Simulation summary

- hexagonal AlZn3 (#187): SCAN (remark: doubtful) avg. Fermi velocity v_F 10.78 10⁵ m/s
- tetragonal Ba2O6SnTi (#123), +1.5% [001] uniaxial strain: DFT (r2SCAN) mean lateral strain ε_lat -0.371 %
- orthorhombic IrMgZr (#62): DFT (r2SCAN) calculated band gap including spin-orbit coupling 0.00 eV
- trigonal AsGeO6Tl (#149): DFT (r2SCAN) main component V_zz of the EFG tensor at Tl -7.18 ×10²¹ V/m², asymmetry parameter of the electric field gradient at Tl 0.00, main component V_zz of the EFG tensor at Ge 2.26 ×10²¹ V/m², asymmetry parameter of the electric field gradient at Ge 0.00, magnitude of the Ge quadrupole coupling constant 10.7 MHz, highest nuclear quadrupole resonance frequency of germanium 1.78 MHz
- trigonal Co2Pb3 (#164): PET-OMat-S (machine-learned potential) (remark: without LO-TO splitting) highest Γ-point phonon frequency 189 cm⁻¹
- orthorhombic GaIn2N4Y (#25): hybrid DFT (HSE06) calculated smallest valence-to-conduction band gap at the same k-point 1.781 eV
- Ba2VN3 (Cmce), Si on N's site, site 8f at 0 0.1 0.37: r²SCAN with HSE06 band edges ZPL for capture of a valence-band hole (initial charge state -1) 1.53 eV, Franck-Condon shift d_FC for capture of a hole by a center of charge -1 0.33 eV, average phonon energy ⟨ħω⟩ for hole trapping at a defect of charge -1 57 meV, lower limit on the Huang–Rhys factor for hole capture by a center of charge -1 5.8, luminescence band maximum for radiative capture of a hole by the defect with charge -1 1.20 eV
- tetragonal Mn5Nb4W (#123): DFT (r2SCAN) DOS at the Fermi level 0.37 per eV per atom
- monoclinic GeN2OSi (#8): DFT (r2SCAN) formation energy relative to the convex hull 51 meV atom⁻¹, cohesive energy 5.43 eV/atom, density 3.78 g cm⁻³
- rhombohedral CuGdO2 (#166): hybrid DFT (HSE06) highest Γ-point phonon frequency without LO–TO splitting (HSE06) 665 cm⁻¹, HSE06 I_IR of the most intense line 1284 km/mol per formula unit, volume-normalized sum of all IR mode intensities calculated with HSE06 32.42 km/mol per Å³, fraction of the total IR intensity in the strongest line (HSE06) 61 %, wavenumber of the most intense infrared band calculated with HSE06 296 cm⁻¹
- orthorhombic CaCuSb2Sr (#36): r²SCAN+rVV10 lightness in the CIE L*a*b* color space 60, a* (CIELAB colour) -5, CIE b* -10, chroma C* 11
- RuAl(110) on LaAlO3(10−14) (rhombohedral perovskite structure): r²SCAN+rVV10 (remark: this method failed a lab check: a work of adhesion's change between two substrates) work of separation (WoS) 1.68 J/m^2, adhesion work (no more than twice the surface energy of the metal) 1.68 J/m^2, equilibrium contact angle 112 degrees
- amorphous tin aluminum indium oxide (Sn0.68Al0.18In0.14O1.84): r²SCAN+rVV10 (remark: a learned potential made the glass) density 6.19 g cm⁻³
- BaCaMgP2 (Cmc21), electrons: r²SCAN+SOC thermopower at 600 K for a doping level of 1e+18 cm⁻³ -498 μV/K, thermopower at 600 K for a doping level of 1e+19 cm⁻³ -303 μV/K, thermopower at 600 K for a doping level of 1e+20 cm⁻³ -135 μV/K, thermopower at 600 K for a doping level of 1e+21 cm⁻³ -63 μV/K
- Im-3m Nb(110) on Cmce BaSiN2(010): r²SCAN+rVV10 d_min (film–substrate) 3.80 Å, potential step due to the interface dipole 2.79 eV
- K3AlP2 (Ibam), +1.6% biaxial strain in the (001) plane: DFT (r2SCAN) (remark: doubtful) mean high-frequency relative permittivity 5.278, mean long-wavelength refractive index 2.297
- tetragonal AlBaGaS4 (#125), temperature: 600 K: r²SCAN+rVV10 wavenumber below which vibrational modes carry 50% of the heat current 54 cm⁻¹, wavenumber below which vibrational modes carry 90% of the heat current 201 cm⁻¹
- monoclinic HgO5PTl (#15): DFT (r2SCAN) P 3p orbital occupancy per atom 1.1, occupied P 3p band center relative to the valence band maximum -5.00 eV, O 2p orbital occupancy per atom 5.0, occupied O 2p band center relative to the valence band maximum -2.83 eV
- triclinic Hg3S5SeZn3 (#1): DFT-PBEsol cell volume per atom 22.6 Å^3/atom
- ZnMn2O4 (I41/amd): hybrid DFT (HSE06) calculated E_g^dir 3.09 eV; vs measured: band gap = 1.7 eV (spinel, p-type)
- tetragonal F4OW (#79): r²SCAN+rVV10 main component V_zz of the EFG tensor at W 16.5 ×10²¹ V/m², asymmetry parameter of the electric field gradient at W 0.00, main component V_zz of the EFG tensor at O 1.15 ×10²¹ V/m², asymmetry parameter of the electric field gradient at O 0.00, magnitude of the O quadrupole coupling constant 0.714 MHz, highest nuclear quadrupole resonance frequency of oxygen 0.214 MHz
- tetragonal AgAl6Ga (#123): DFT (r2SCAN) free-carrier plasma frequency 9.83 eV, Fermi velocity v_F (rms) 12.6 ×10⁵ m/s, ρ·λ 6.71 ×10⁻¹⁶ Ω m², ω_p,min 9.29 eV, maximum plasma frequency 10.09 eV, product of bulk resistivity and mean free path (ρ_0λ) along the optimal axis 6.39 ×10⁻¹⁶ Ω m²
- hexagonal C2GeHf4Zn (#187): DFT (r2SCAN) DOS at the Fermi level 0.37 per eV per atom
- trigonal AlMn3V2 (#164): DFT (r2SCAN) cell volume per atom 13.5 Å^3/atom